[r2SCAN+U] AcNiReO6 in P312: field gradient Vzz (Ni) = 0.136 ×10²¹ V/m², field gradient's asymmetry (Ni) = 0.00, quadrupole coupling size (Ni) = 0.531 MHz, highest NQR line (Ni) = 0.266 MHz, field gradient Vzz (Ac) = -9.49 ×10²¹ V/m², field gradient's asymmetry (Ac) = 0.00
[r2SCAN] Hg3OCl4 in P213: field gradient Vzz (O) = -15.8 ×10²¹ V/m², field gradient's asymmetry (O) = 0.00, quadrupole coupling size (O) = 9.80 MHz, highest NQR line (O) = 2.94 MHz